Computed values

r2SCAN predicts that CrTi₄N₅ [I4/mmm] has a net moment of 2.33 μB/formula unit.

r2SCAN predicts that LaSc₅In₄ [P4/mmm] has a net moment of 0.12 μB/formula unit.

r2SCAN+rVV10 gives ZnRh2SnO6 [P-3m1] a net moment of 0.00 μB/formula unit.

r2SCAN gives CuGaSi₂N₄ [Pc] a net moment of 0.00 μB/formula unit.

r2SCAN predicts that CaV₃O₈ [C2/m] has a net moment of 1.00 μB/formula unit.

LDA gives D03 Mn₃Si a net moment of 1.30 μB/formula unit.

r2SCAN predicts that MnFe₂Ta₂O₈ [C2/c] has a net moment of 0.00 μB/formula unit.

r2SCAN+rVV10 predicts that EuZn₂Sb₂ [P3̄m1] (remark: the magnetic order is undecided) has a net moment of 6.98 μB/formula unit.

rev-vdW-DF2 gives SbVS₄ [P6̄m2] (remark: another spin order may be lower) a net moment of 0.74 μB/formula unit.

PBEsol predicts that FeNi7 [Fm-3m] has a net moment of 6.96 μB/formula unit.

r2SCAN gives FeCo₄Ge₃ [P4/mmm] (remark: another spin order may be lower) a net moment of 7.91 μB/formula unit.

r2SCAN predicts that Rb3Ni2O4 [Cc] has a net moment of 0.00 μB/formula unit.

r2SCAN gives Pt₅Si₄ [P3̄m1] a net moment of 0.00 μB/formula unit.

LDA gives Cu₂MnSbS₄ [I4̄2m] a net moment of 4.07 μB/formula unit.

r2SCAN gives BePdF₄ [I4̄] a net moment of 0.00 μB/formula unit.

r2SCAN predicts that BaNi₂Fe₂N₄ [Pm] has a net moment of 3.38 μB/formula unit.

WC gives Ta₃MoCo₂Cu₂ [P4mm] (remark: another spin order may be lower) a net moment of 1.42 μB/formula unit.

HSE12s predicts that Fe₃Pt₂Ni [C2/m] has a net moment of 11.68 μB/formula unit.

PBE+U gives FeI3O9 [P63] a net moment of 0.00 μB/formula unit.

r2SCAN+rVV10 gives Hf₂P₃Se [P4/nmm] a net moment of 0.00 μB/formula unit.

r2SCAN predicts that ZrAgIn [F-43m] has a net moment of 0.00 μB/formula unit.

mTASK gives La₂VAlO₆ [P4/mmm] (remark: another spin order may be lower) a net moment of 2.0 μB/formula unit.

PBEsol+U+SOC predicts that CaF2-type CrO₂ (remark: another spin order may be lower) has a net moment of 2.00 μB/formula unit.

r2SCAN predicts that ScNi₄Pd [F4̄3m] has a net moment of 1.81 μB/formula unit.

r2SCANh gives Ti15WO32 [Fmmm] (remark: the magnetic order is undecided) a net moment of 2.00 μB/formula unit.

r2SCANh predicts that ScGa₃Nb₁₂O₃₆ [Cm] has a net moment of 0.00 μB/formula unit.

r2SCANh predicts that CaHgO₂ [R3̄m] has a net moment of 0.00 μB/formula unit.

PBE+U gives LaVSn2O7 [Cmme] a net moment of 0.00 μB/formula unit.

PBEsol gives La₂CrNiO₆ [R3̄] (remark: another spin order may be lower) a net moment of 4.0 μB/formula unit.

r2SCAN+U gives K₄Fe₃F₁₂ [R3̄m] (remark: the magnetic order is undecided) a net moment of 6.00 μB/formula unit.

r2SCAN predicts that TaMnPt₂ [Fmmm] (remark: another spin order may be lower) has a net moment of 3.18 μB/formula unit.

r2SCAN predicts that Ti4Ni3Pt2 [C2/m] has a net moment of 0.00 μB/formula unit.